First-principles data

Q: What does PBEsol give for monoclinic Li8Cu [C2/m, monoclinic]?
A: The mean distance from the Li site to its 12 nearest neighbours is 2.956 Å.